First-principles data

With DFT (r2SCAN), we obtain for LaThB2N2 in Amm2 a volume of the conventional unit cell of 165.4 Å³ and a number of atoms in the cell of 12.
Calculations on β-MoNi<sub>4</sub> with vdW-DF2 yield a volume of the conventional unit cell (10 atoms) of 125.8 Å³.
With SevenNet-0 (machine-learned potential), we obtain for BaYNO in P4/mmm a volume of the conventional unit cell (4 atoms) of 74.43 Å³.
Calculations on K<sub>2</sub>NaIrH<sub>6</sub> in Fm-3m with PET-MAD-S 1.6 (machine-learned potential) yield a volume of the conventional unit cell (40 atoms) of 521.9 Å³ and a volume per atom of 13.05 Å³.
With DFT (r2SCAN), we obtain for YMgCd in P-62m a volume of the conventional unit cell of 225.4 Å³ and a number of atoms in the cell of 9.
With DFT (r2SCAN), we obtain for PuTa<sub>2</sub>Rh<sub>9</sub> in P-3m1 a volume of the conventional unit cell of 180.1 Å³ and a number of atoms in the cell of 12.
Calculations on Rb<sub>2</sub>AuCuSe<sub>2</sub> in C2/m with DFT (PBEsol) yield a volume of the conventional unit cell (Z = 2) of 401.9 Å³.
With PBE+U, we obtain for CuFe<sub>2</sub>F<sub>6</sub> in P4<sub>2</sub>/mnm a volume of the conventional unit cell (Z = 2) of 223.0 Å³ and a volume per atom of 12.39 Å³.
With DFT (PBEsol), we obtain for Sr2SnO4 in P21/m a volume of the conventional unit cell (Z = 2) of 246.6 Å³ and a volume per atom of 17.61 Å³.
With DFT (r2SCAN), we obtain for molybdenum monoarsenide (MoAs) in Cmcm a volume of the conventional unit cell of 132.8 Å³, a number of formula units Z of 4 and a volume per atom of 16.60 Å³.
With DFT (r2SCAN), we obtain for CaNiAs2 in I4/mmm a volume of the conventional unit cell (Z = 4) of 306.7 Å³ and a volume per atom of 19.17 Å³.
Calculations on Y<sub>5</sub>ScGa<sub>2</sub>O<sub>2</sub> in Amm2 with DFT (r2SCAN) yield a volume of the conventional unit cell (20 atoms) of 408.6 Å³.